Calculated properties

compound	space group	functional	avg. Im ε_inter for λ from 800 to 2500 nm
CoZn2Si	P63/mmc	r²SCAN	14
Ti3O	P-31c	r²SCAN	37
LaZrIr	P4/nmm	r²SCAN	20
Zr2Ti3Ni2	C2/m	r²SCAN	46
Ba5Pt5Zn2	C2/m	r²SCAN	23
YRuRhB2	I-4m2	r²SCAN	34
ScPt9In2	P4/mmm	r²SCAN	37
NbSiTe	P4/nmm	r²SCAN+rVV10	12
Pd4Cu3Ag2	C2/m	r²SCAN	28
Hf3GeC2	P63/mmc	r²SCAN	20
YCo2SiP	I4mm	r²SCAN	23
Sr2PdAu3	Pmm2	r²SCAN	11
Ba7Bi3O2	I4/mmm	r²SCAN+rVV10	3.5
Ca6As2ON	P4/mmm	r²SCAN	5.5
BaLaMg2Rh	P4/mmm	r²SCAN	14
PtAsS	Pca21	r²SCAN	24